1. CoGeMnRh in F-43m, No. 216: DFT (PBEsol) currents spin polarisation towards the majority 94 %